First-principles data

- Pb3Ge5 (Pmm2): LDA unit cell volume 217.9 Å³, number of atoms in the cell 8
- Ca2La2Ir (P4/mmm): PBEsol unit cell volume 177.6 Å³, number of formula units Z 1, volume per atom 35.52 Å³
- Bi2ScInO (P4/mmm): r2SCAN unit cell volume 118.0 Å³, number of formula units Z 1
- SrRhGeH (P4/nmm): r2SCAN unit-cell volume (Z = 2) 146.6 Å³
- Tb4MnSb2 (I4/m): PBE cell volume 789.3 Å³, number of formula units Z 4
- Mg2SiSe4 (I-42m): PBEsol+D3 (remark: doubtful: it relaxed to a cell whose proportions differ from the given one's by over 8%) cell volume (Z = 2) 356.4 Å³
- Ga13Al3 (P1): r2SCAN volume of the unit cell 284.2 Å³, number of formula units Z 1
- Ag8Sn3WTe4S8 (Cm): r2SCAN+rVV10 unit cell volume 1222 Å³, number of formula units Z 2
- Cu2TlBSe4 (I-4): WC unit-cell volume 331.0 Å³, number of formula units Z 2, volume per atom 20.69 Å³
- SrLaFe2O5 (P4/mmm): PBEsol volume of the unit cell (Z = 1) 109.4 Å³
- Li2O (Fm-3m): MS2 unit-cell volume 98.52 Å³, number of formula units Z 4
- Sr2FeBiO6 (Fm-3m): LAK (remark: not the ground state; doubtful) cell volume V 546.7 Å³, number of atoms in the cell 40, volume per atom 13.67 Å³
- MoO3·H2O (Cc): r2SCAN+D4 cell volume V (Z = 4) 289.2 Å³
- WMoSe4 (Cm): vdW-DF-cx cell volume 241.9 Å³, number of atoms in the cell 12
- half-Heusler ScPtSb: r2SCAN conventional cell volume (12 atoms) 256.3 Å³, volume per atom 21.36 Å³
- Li3TlTeSe2 (P4/mmm): PET-MAD-S 1.6 (machine-learned potential) cell volume (7 atoms) 186.7 Å³
- hexagonal gallium(III) nitride: r2SCAN cell volume V (Z = 2) 45.75 Å³
- β-MgPd3: PBE unit cell volume (4 atoms) 63.49 Å³
- RbO3Br (R3m): PBEsol unit-cell volume (hexagonal axes, 15 atoms) 264.7 Å³
- Pb3NiNb2O9 (Cm): PBE+U volume of the conventional unit cell 420.6 Å³, number of atoms in the cell 30, volume per atom 14.02 Å³
- Rh5GaAs (P4/mmm): PET-OMat-S (machine-learned potential) unit-cell volume 104.5 Å³, number of atoms in the cell 7
- Nb5Si3 (pentaniobium trisilicide) (I4/mcm): BEEF-vdW cell volume V 519.0 Å³, number of atoms in the cell 32, volume per atom 16.22 Å³
- Zr3CoAl3Si2 (P-62m): r2SCAN unit cell volume (Z = 1) 148.0 Å³, volume per atom 16.44 Å³
- AgHgBiF6 (P3): PBEsol unit-cell volume 121.3 Å³, number of formula units Z 1
- GeTeF6 (R-3): CHGNet 0.3.0 (machine-learned potential) unit cell volume (hexagonal axes) 435.8 Å³, number of atoms in the cell 24
- BaCr3O6 (C2/m): r2SCAN cell volume (Z = 2) 274.6 Å³
- AlIn3P4 (P-43m): PET-OMat-S (machine-learned potential) conventional cell volume 198.9 Å³, number of atoms in the cell 8
- MgCdGe4 (P2/m): LDA cell volume 126.0 Å³, number of formula units Z 1, volume per atom 21.00 Å³
- LiOH (lithium hydroxide) (P4/nmm): PBEsol+D3(BJ)-ATM cell volume V 49.09 Å³, number of atoms in the cell 6
- Hf2ZrGeO8 (P2/m): MACE-MPA-0 (machine-learned potential) unit cell volume (Z = 1) 145.2 Å³, volume per atom 12.10 Å³
- Bi3O4I (P4/mmm): r2SCAN conventional cell volume 154.6 Å³, number of formula units Z 1
- C (carbon) (Fd-3m): BLYP conventional cell volume 47.77 Å³, number of atoms in the cell 8